Compound	Symmetry	Case	Theory	Remark	Activation barrier E_a for dissociating gaseous CO2 on the surface, calculated with the RPBE functional [eV]
Lu2CoGa3	#164	(01-11)-oriented surface	RPBE	on (01−11), with the saddle 1.04 eV below the gas	0.00